Computed values

12R-CrNaCs2F6 by PBE+U => unit cell volume (hexagonal axes) 1085 Å³, number of atoms in the cell 60
YZnNiGe2 in F222 by BEEF-vdW => unit cell volume 346.2 Å³, number of formula units Z 4, volume per atom 17.31 Å³